r2SCAN+rVV10 run on PbHgSe2 in P-6m2 finished: unit cell volume (8 atoms) = 283.3 Å³